Calculated properties

Crystal  Symmetry  Case  Method  Maximum first-shell bond length around selenium [Å]  out-of-plane strain ε⊥ for the (001) orientation [%]
ordered MgS₀.₂₅Se₀.₇₅  Amm2, No. 38  +3.6% biaxial strain in the (001) plane  HSE  2.598  -5.338